Formula; Symmetry; Case; Method; Remark; Result; experiment
tetragonal gallium arsenide; P4_2/mnm, tetragonal; at 600 K; r2SCAN+rVV10; -; "κ_ph 9.8 W/(m K); κ_L (isotopically pure) 9.8 W/(m K); κ_lat (grain size 100 nm) 5.9 W/(m K); lattice thermal diffusivity 5.7 mm²/s; isochoric heat capacity per unit volume 1.71 MJ/(m³ K); C_v-weighted anharmonic phonon linewidth as % of frequency 1.6"; -
monolayer SnS2 stacked on monolayer BiI3; -; -; r2SCAN+rVV10 with HSE06 band edges; this method failed a lab check: barrier for holes; VBM of BiI3 relative to SnS2 0.567 eV; -
monoclinic La4Co2Sn5; C2/m, monoclinic; -; r2SCAN meta-GGA; -; "elastic constant C44 49.7 GPa; elastic constant C55 45.7 GPa; elastic constant C66 33.0 GPa; elastic constant C15 2.5 GPa; elastic constant C25 1.3 GPa; elastic constant C35 -0.5 GPa"; -
orthorhombic Rh4SnSb; Pmc2_1, orthorhombic; -; RPBE; -; "DFT (RPBE) adsorption energy for H* -0.56 eV; OH adsorption energy (RPBE) 0.40 eV; ΔE_H* − ΔE_OH* from RPBE -0.95 eV"; -
cubic CaMgAgY; F-43m, cubic; -; LDA+U+SOC; -; average DOS within approximately ±0.2 eV of the Fermi level 0.729 states/eV per atom; -
tetragonal CuMg30NiO32; P4/mmm, tetragonal; -; r2SCAN+U; -; "number of 3d electrons per copper atom in filled states 9.2; occupied Cu 3d band centre relative to the VBM -3.81 eV; number of 3d electrons per nickel atom in filled states 8.2; occupied Ni 3d band centre relative to the VBM -2.87 eV; number of 2p electrons per oxygen atom in filled states 5.5; occupied O 2p band centre relative to the VBM -2.73 eV"; -
triclinic Na2CoU2(C2O4)6·4H2O; P-1, triclinic; -; r2SCAN+U; -; "average Bader volume per Na atom 9.4 Å^3; average Bader volume per Co atom 9.5 Å^3; average Bader volume per U atom 15.7 Å^3; average Bader volume per H atom 1.8 Å^3; average Bader volume per C atom 4.9 Å^3; average Bader volume per O atom 15.5 Å^3"; -
monoclinic IrBiAs; P2_1/c, monoclinic; -; r2SCAN + SOC; The undoped crystal's own electrons and holes change the coefficient by 10 μV/K or more up to 10¹⁸ per cm³ at 300 K, up to 10²⁰ at 600 K and up to 10²⁰ at 900 K, and the second set's often at heavier doping and lower temperature too. Those values hang on the gap, and on giving electrons and holes the same relaxation time. r2SCAN usually makes a gap too narrow. HSE06 gives these bands a gap of 0.35 eV; "intrinsic carrier conc. (T = 300 K) 1.1e+18 per cm³; intrinsic carrier conc. (T = 600 K) 1.3e+19 per cm³; intrinsic carrier conc. (T = 900 K) 4.4e+19 per cm³"; -
monoclinic Cd2OS; Cm, monoclinic; (0 1 0)-oriented surface, Cd2OS-terminated, with Cd2OS beneath; r2SCAN meta-GGA; -; mean of the two principal surface stresses (tension positive) -0.1 N/m; -
cubic AlAs(110) covered by hexagonal GaN(11-20); -; -; r2SCAN+rVV10; -; "work of separation 1.27 J/m²; minimum interfacial distance 1.85 Å; interfacial dipole -0.223 eV"; -
monoclinic MgMoS4; P2/c, monoclinic; -; TM; -; E_form -0.66 eV per atom; -
monoclinic BaAg2SiTe3Se; Cm, monoclinic; -; r2SCAN+D3(BJ); doubtful: it includes the strain energy of another functional's geometry; E_form -0.67 eV per atom; -
RbSrBrCl2; P4/mbm; -; r2SCAN+rVV10; -; "hull distance 55 meV per atom; energy of cohesion 3.88 eV per atom; theoretical density 3.11 g cm⁻³"; -
monoclinic FeRuP4; P2/m, monoclinic; hole transport; HSE06 + SOC; -; "maximum power factor per unit relaxation time (PF/τ) at 300 K 13 ×10¹⁰ W/(m K² s); maximum power factor per unit relaxation time (PF/τ) at 600 K 44 ×10¹⁰ W/(m K² s); maximum power factor per unit relaxation time (PF/τ) at 900 K 76 ×10¹⁰ W/(m K² s)"; -
Ba2Sb2S5; Ima2; -; r2SCAN+rVV10; -; "∂E_g/∂p -142 meV/GPa; calculated band gap volume deformation potential 4.71 eV; calculated derivative of the smallest direct gap with respect to ln V 1.98 eV; bulk modulus 33.3 GPa"; -
tetragonal La5Sb2AsN; P4/mmm, tetragonal; -; r2SCAN+rVV10; -; ρ × λ (worst axis) 66.8 ×10⁻¹⁶ Ω m²; -
tetragonal HfPt2Au; P4/mmm, tetragonal; on the lattice of HfPt2Ni; optB88-vdW; -; calculated energy gap 0.00 eV; -
tetragonal Co3Ni12Rh; P4/mmm, tetragonal; -; r2SCAN meta-GGA; -; atomic volume 10.9 Å³ per atom; -
Li4Pa3S8; C2; -; HSE06 hybrid DFT; -; calculated E_g (direct) 1.96 eV; -
orthorhombic strontium lanthanum gallate; Cmcm, orthorhombic; -; r2SCAN meta-GGA; -; net magnetic moment μ 0.00 μB per atom; -
monoclinic BiIn3S4; Cc, monoclinic; sulfur-on-bismuth antisite (S_Bi); r2SCAN+rVV10 with HSE06 band edges; -; "transition level (+1/−1) above E_v 0.98 eV; transition level (+1/−1) below E_c 0.22 eV"; -
tetragonal lanthanum diselenide; P4/nmm, tetragonal; hole transport; r2SCAN + SOC; The undoped crystal's own electrons and holes change the coefficient by 10 μV/K or more up to 10²⁰ per cm³ at 300 K, up to 10²¹ at 600 K and up to 10²¹ at 900 K, and the second set's often at heavier doping and lower temperature too. Those values hang on the overlap, and on giving electrons and holes the same relaxation time. r2SCAN can close a real gap; "Seebeck coefficient (1e+18 cm⁻³ doping, 300 K) 1 μV K⁻¹; Seebeck coefficient (1e+19 cm⁻³ doping, 300 K) 1 μV K⁻¹; Seebeck coefficient (1e+20 cm⁻³ doping, 300 K) 1 μV K⁻¹"; -
chalcopyrite LiGaTe2; I-42d; temperature: 300, mass of: Li, mass: 107.9; Boltzmann equation in r2SCAN+rVV10, with Li's mass set to 107.9; -; "share of κ_lat due to interband phonon tunnelling at 300 K (r2SCAN, Boltzmann equation, mass substitution on one element) 2.87 %; Γ_4ph/Γ_total of heat-carrying phonons at 300 K (r2SCAN, BTE, mass of one element changed) 14.2 %; mean free path Λ_50 at which the normalized cumulative κ_lat reaches 0.5 (r²SCAN BTE, one element's mass modified, T = 300 K) 80.1 nm; κ_L along a at 300 K (BTE, r2SCAN, one element's mass modified) 2.51 W/(m K); phonon thermal conductivity along the b axis at T = 300 K from r²SCAN Boltzmann transport calculations with the mass of one atomic species modified 2.51 W/(m K); phonon thermal conductivity in the c direction at 300 K from the BTE with r2SCAN force constants and one element assigned a different mass 3.03 W/(m K)"; -
NaCl-type tin telluride; -; +1.5% uniaxial strain along [111]; DFT (PBEsol); -; "power reflection coefficient at 589 nm 72.83 %; n(589 nm) 3.182; k at 589 nm 5.417; n(193 nm) 1.476; k at 193 nm 2.123"; unstrained SnTe (rock salt, Fm-3m): refractive index = 6.5 (300 K)